Simulation summary

According to r2SCAN+rVV10, MgLaRbBr6 in P-31c, trigonal has a Rb 4p orbital occupancy per atom of 6.0, an occupied Rb 4p band center relative to the valence band maximum of -8.69 eV, a La 5d orbital occupancy per atom of 1.6, a La 4f orbital occupancy per atom of 0.2, an occupied La 4f band center relative to the valence band maximum of -0.48 eV and a Br 4p orbital occupancy per atom of 5.6.

According to r²SCAN, Zr4FeSi in P4/mcc has a Zr 4d orbital occupancy per atom of 3.1, a mean energy of the filled zirconium 4d states measured from the Fermi level of -1.51 eV, a Fe 3d orbital occupancy per atom of 6.7, a mean energy of the filled iron 3d states measured from the Fermi level of -2.44 eV, a Si 3p orbital occupancy per atom of 3.0 and a mean energy of the filled silicon 3p states measured from the Fermi level of -2.97 eV.

At the r2SCAN+rVV10 level, Au2AgFrS2 in C2/m, monoclinic shows an Ag 4d orbital occupancy per atom of 9.8, an occupied Ag 4d band center relative to the valence band maximum of -3.92 eV, an Au 5d orbital occupancy per atom of 9.6, an occupied Au 5d band center relative to the valence band maximum of -3.66 eV, a S 3p orbital occupancy per atom of 4.8 and an occupied S 3p band center relative to the valence band maximum of -3.35 eV.

According to r2SCAN+U, V4CaO10 in Pmm2, orthorhombic has a V 3d orbital occupancy per atom of 2.9, an occupied V 3d band center relative to the valence band maximum of -4.58 eV, an O 2p orbital occupancy per atom of 4.8 and an occupied O 2p band center relative to the valence band maximum of -4.17 eV.

According to r²SCAN, Ni3Y4Ge8 in Pmm2, orthorhombic has a Ge 4p orbital occupancy per atom of 2.9 and a mean energy of the filled germanium 4p states measured from the Fermi level of -3.44 eV.

According to r²SCAN, Pd6ScLa in P4/mmm, tetragonal has a Pd 4d orbital occupancy per atom of 9.3 and a mean energy of the filled palladium 4d states measured from the Fermi level of -2.67 eV.

At the r2SCAN+rVV10 level, RbGe3As3 in Pnma, orthorhombic shows a Rb 4p orbital occupancy per atom of 6.0, an occupied Rb 4p band center relative to the valence band maximum of -12.11 eV, a Ge 4s orbital occupancy per atom of 1.5, an occupied Ge 4s band center relative to the valence band maximum of -8.46 eV, a Ge 4p orbital occupancy per atom of 2.5 and an As 4s orbital occupancy per atom of 1.6.

At the r²SCAN level, ZnPt3Pd in P21/m, monoclinic shows a Pd 4d orbital occupancy per atom of 9.3, a mean energy of the filled palladium 4d states measured from the Fermi level of -2.78 eV, a Pt 5d orbital occupancy per atom of 9.1, a mean energy of the filled platinum 5d states measured from the Fermi level of -3.12 eV, a Zn 3d orbital occupancy per atom of 10 and a mean energy of the filled zinc 3d states measured from the Fermi level of -7.18 eV.

At the r2SCAN+rVV10 level, La2NTe in Cccm shows a Te 5s orbital occupancy per atom of 1.7, an occupied Te 5s band center relative to the valence band maximum of -11.39 eV, a Te 5p orbital occupancy per atom of 4.6 and an occupied Te 5p band center relative to the valence band maximum of -3.04 eV.

At the r²SCAN level, AgPdIrLa2 in P4/nmm, tetragonal shows a Pd 4d orbital occupancy per atom of 9.3, a mean energy of the filled palladium 4d states measured from the Fermi level of -2.95 eV, an Ag 4d orbital occupancy per atom of 9.8 and a mean energy of the filled silver 4d states measured from the Fermi level of -4.89 eV.

At the r²SCAN level, TmEr3Li4S8 in R-3m, rhombohedral shows an Er 5d orbital occupancy per atom of 1.9, a Tm 5d orbital occupancy per atom of 1.8, a S 3p orbital occupancy per atom of 4.9 and an occupied S 3p band center relative to the valence band maximum of -1.84 eV.

At the r2SCAN+U level, LiFeGaF6 in P42nm shows a F 2p orbital occupancy per atom of 5.7 and an occupied F 2p band center relative to the valence band maximum of -5.23 eV.

At the r2SCAN+rVV10 level, C12H20Cl2CuN4O12 in P-1, triclinic shows a C 2p orbital occupancy per atom of 2.7, an occupied C 2p band center relative to the valence band maximum of -5.53 eV, an O 2p orbital occupancy per atom of 4.5, an occupied O 2p band center relative to the valence band maximum of -3.99 eV, a Cl 3p orbital occupancy per atom of 1.4 and an occupied Cl 3p band center relative to the valence band maximum of -8.25 eV.

According to r2SCAN+U, MnSnO(PO4) in P-1 has a P 3p orbital occupancy per atom of 1.1, an occupied P 3p band center relative to the valence band maximum of -6.73 eV, an O 2p orbital occupancy per atom of 5.1 and an occupied O 2p band center relative to the valence band maximum of -4.29 eV.

At the r2SCAN+rVV10 level, C5H9N2O4P in P21, monoclinic shows an O 2p orbital occupancy per atom of 5.0, an occupied O 2p band center relative to the valence band maximum of -3.52 eV, a N 2p orbital occupancy per atom of 3.9 and an occupied N 2p band center relative to the valence band maximum of -6.00 eV.

According to r2SCAN+U, UAgK2Cl8 in P2/m, monoclinic has a K 3p orbital occupancy per atom of 6.0, an occupied K 3p band center relative to the valence band maximum of -12.42 eV, an Ag 4d orbital occupancy per atom of 9.8, an occupied Ag 4d band center relative to the valence band maximum of -1.53 eV, a U 6d orbital occupancy per atom of 2.4 and a U 5f orbital occupancy per atom of 2.6.